[DFT-r2SCAN] FeSbO4 [I41md]: energy of formation = -1.61 eV/atom